{"formula": "orthorhombic Br2 Cl2 K2 Mn1", "sg": "Immm, #71", "xc": "HSE06", "computed band gap [eV]": 4.7}
{"formula": "Ag3BiO3", "sg": "I41", "case": "Bi on Ag's site, site 8b at 0.03 0.59 0.12", "xc": "DD-RSH-CAM", "remark": "further charges may be stable", "(2+/0) CTL above the VBM [eV]": 2.02, "(2+/0) CTL below the CBM [eV]": 0.95, "(0/2-) CTL above the VBM [eV]": 2.07, "(0/2-) CTL below the CBM [eV]": 0.90}